a learned potential, harmonic, at constant volume, on a structure that the potential relaxed and DFT didn't predicts that PdH (P3m1) (element: H) has a harmonic heat capacity at 298 K by a learned potential of 34.6 J/(mol K).
a learned potential, harmonic, at constant volume, on a structure that the potential relaxed and DFT didn't predicts that Pb3GeS4 (P-1) has a harmonic heat capacity at 298 K by a learned potential of 189.6 J/(mol K).
a learned potential, harmonic, at constant volume, on a structure that the potential relaxed and DFT didn't predicts that Ca3NaSbO6 (R-3c) (element: Sb) has a harmonic heat capacity at 298 K by a learned potential of 218 J/(mol K).
a learned potential, harmonic, at constant volume, on a structure that the potential relaxed and DFT didn't gives NiCuO2 (P3121) a harmonic heat capacity at 298 K by a learned potential of 80.0 J/(mol K).
a learned potential, harmonic, at constant volume, on a structure that the potential relaxed and DFT didn't gives BeNa2Si3 (Pmma) a harmonic heat capacity at 298 K by a learned potential of 127.8 J/(mol K).
a learned potential, harmonic, at constant volume, on a structure that the potential relaxed and DFT didn't predicts that Cs2Ti3O7 (P-421m) has a harmonic heat capacity at 298 K by a learned potential of 230 J/(mol K).
PET-MAD, harmonic, at constant volume, on a structure that the potential relaxed and DFT didn't predicts that AlHSe (P21/m) has a harmonic heat capacity at 298 K by a learned potential of 51.3 J/(mol K).
a learned potential, harmonic, at constant volume, on a structure that the potential relaxed and DFT didn't gives TiNF (Pmmn) a harmonic heat capacity at 298 K by a learned potential of 55.8 J/(mol K).